DFT results

CaGa2Se4 in Fddd, V on Ga's site, site 32h at 0.08 0.3 0.25 by r2SCAN with HSE06 band edges → (2+/+) defect level above the top of the valence band 0.18 eV, (2+/+) defect level below the bottom of the conduction band 2.85 eV, (+/0) defect level above the top of the valence band 0.73 eV, donor ionization energy (+/0) 2.30 eV, acceptor ionization energy (0/-) 2.10 eV, (0/-) defect level below the bottom of the conduction band 0.94 eV
CH10AlFN2O6P2 in Cmcm, O vacancy, site 16h at 0.08 0.16 0.57 by r2SCAN+rVV10 with HSE06 band edges (remark: further charges may be stable) → (2+/+) defect level above the top of the valence band 1.68 eV, (2+/+) defect level below the bottom of the conduction band 5.66 eV, (+/0) defect level above the top of the valence band 2.76 eV, donor ionization energy (+/0) 4.58 eV
La2ZnTiO6 in P21/c, La vacancy by HSE06 → (3+/2+) defect level above the top of the valence band 0.13 eV, (3+/2+) defect level below the bottom of the conduction band 4.56 eV, (2+/+) defect level above the top of the valence band 0.68 eV, (2+/+) defect level below the bottom of the conduction band 4.00 eV, (+/3-) defect level above the top of the valence band 0.98 eV, (+/3-) defect level below the bottom of the conduction band 3.70 eV
amorphous hafnium-silicon-nitrogen-oxygen (18.2 at.% Hf, 18.2 at.% Si, 18.2 at.% N and 45.5 at.% O), substitutional Mn impurity at the Si site, mean over sites by HSE06 (remark: this method failed its lab check in oxides; a learned potential made the glass) → (+/0) defect level above the top of the valence band 0.63 eV, donor ionization energy (+/0) 3.75 eV, acceptor ionization energy (0/-) 1.14 eV, (0/-) defect level below the bottom of the conduction band 3.24 eV, (-/2-) defect level above the top of the valence band 2.22 eV, (-/2-) defect level below the bottom of the conduction band 2.16 eV
CaAl2Si2-type BaCd2As2 in P-3m1, Cd on As's site by DD-RSH-CAM (remark: further charges may be stable) → acceptor ionization energy (0/-) 0.93 eV, (0/-) defect level below the bottom of the conduction band 0.11 eV
BaSi4O9 in No. 150, substitutional Tb impurity at the Ba site by HSE06 (remark: 4f levels left out) → (+/0) defect level above the top of the valence band 4.69 eV, donor ionization energy (+/0) 1.76 eV
AgZn2GaO4 in I-42m, Sr on Ag's site by HSE06 (remark: further charges may be stable) → (+/0) defect level above the top of the valence band 1.62 eV, donor ionization energy (+/0) 0.03 eV
DyTb2Cs3S6 in No. 12, substitutional Mg impurity at the Tb site by HSE06 (remark: 4f levels left out) → (+/-) defect level above the top of the valence band 0.74 eV, (+/-) defect level below the bottom of the conduction band 2.25 eV
CoSbS3 in No. 62, substitutional N impurity at the S site, site 4c at 0.28 0.25 0.21 by r2SCAN with HSE06 band edges → acceptor ionization energy (0/-) 0.01 eV, (0/-) defect level below the bottom of the conduction band 1.04 eV
Ga4ZnAs4S in No. 160, S vacancy defect by HSE06 → (2+/0) defect level above the top of the valence band 0.19 eV, (2+/0) defect level below the bottom of the conduction band 1.24 eV
Y2MoO12Se3 in No. 2, substitutional Zr impurity at the Y site, site 2i at 0.2 0.18 0.17 by r2SCAN with HSE06 band edges (remark: further charges may be stable) → (+/0) defect level above the top of the valence band 3.21 eV, donor ionization energy (+/0) 0.98 eV
α-V2Zn2O7, O vacancy defect, site 8f at 0.22 0.42 0.11 by r2SCAN with HSE06 band edges (remark: further charges may be stable) → (2+/+) defect level above the top of the valence band 2.40 eV, (2+/+) defect level below the bottom of the conduction band 1.64 eV
HgPbP14 in Pnma, Si on P's site, site 4c at 0.09 0.25 0.39 by HSE06 → (+/0) defect level above the top of the valence band 0.54 eV, donor ionization energy (+/0) 1.51 eV, acceptor ionization energy (0/-) 0.77 eV, (0/-) defect level below the bottom of the conduction band 1.27 eV
BaPt2S3 in P41212, Cl on S's site, site 8b at 0.17 0.26 0.75 by HSE06 → (+/0) defect level above the top of the valence band 1.60 eV, donor ionization energy (+/0) 0.48 eV, acceptor ionization energy (0/-) 1.82 eV, (0/-) defect level below the bottom of the conduction band 0.25 eV
K2ThSeS2 in C2/m, Se vacancy by r2SCAN+rVV10 with HSE06 band edges (remark: further charges may be stable) → (2+/+) defect level above the top of the valence band 1.89 eV, (2+/+) defect level below the bottom of the conduction band 1.77 eV, (+/0) defect level above the top of the valence band 3.01 eV, donor ionization energy (+/0) 0.66 eV
Si2CN4 in No. 41, substitutional B impurity at the Si site by HSE06 (remark: further charges may be stable) → (+/0) defect level above the top of the valence band 0.06 eV, donor ionization energy (+/0) 5.73 eV, acceptor ionization energy (0/-) 1.07 eV, (0/-) defect level below the bottom of the conduction band 4.72 eV
chalcopyrite AgInS2 in I-42d, F on S's site by r2SCAN with HSE06 band edges → (+/0) defect level above the top of the valence band 1.44 eV, donor ionization energy (+/0) 0.02 eV
CuYBaTe2Se in No. 63, substitutional N impurity at the Se site by r2SCAN+rVV10 with HSE06 band edges → acceptor ionization energy (0/-) 0.03 eV, (0/-) defect level below the bottom of the conduction band 1.24 eV
stannite CdCu2SiTe4, substitutional Li impurity at the Cd site by r2SCAN+rVV10 with HSE06 band edges → acceptor ionization energy (0/-) 0.04 eV, (0/-) defect level below the bottom of the conduction band 1.25 eV
LiC2O2 in No. 12, C vacancy defect, site 4i at 0.36 0 0.33 by r2SCAN with HSE06 band edges (remark: further charges may be stable) → (+/0) defect level above the top of the valence band 0.77 eV, donor ionization energy (+/0) 2.93 eV, acceptor ionization energy (0/-) 2.85 eV, (0/-) defect level below the bottom of the conduction band 0.85 eV
TiSrO3 in No. 167, Sr vacancy defect by r2SCAN with HSE06 band edges (remark: further charges may be stable; By its imaginary polar vibration the perfect crystal would distort at 0 K, and these numbers are for the undistorted form) → (2+/2-) defect level above the top of the valence band 0.52 eV, (2+/2-) defect level below the bottom of the conduction band 2.88 eV
amorphous HfSiO4, interstitial Fe, mean over sites by r2SCAN (remark: the same calculation in HSE06 failed its lab check; a learned potential made the glass) → (3+/2+) defect level above the top of the valence band 0.35 eV, (2+/+) defect level above the top of the valence band 2.88 eV, (+/0) defect level above the top of the valence band 4.12 eV
TlCdN3O6 in No. 146, substitutional F impurity at the O site, site 9b at 0.0 0.77 0.29 by r2SCAN with HSE06 band edges (remark: further charges may be stable) → (+/0) defect level above the top of the valence band 1.06 eV, donor ionization energy (+/0) 2.79 eV
amorphous zinc-tin-oxygen (20 at.% Zn, 20 at.% Sn and 60 at.% O), substitutional H impurity at the O site, mean over sites by HSE06 (remark: this method failed its lab check; a learned potential made the glass; often metastable) → (+/-) defect level above the top of the valence band 2.76 eV, (+/-) defect level below the bottom of the conduction band -0.29 eV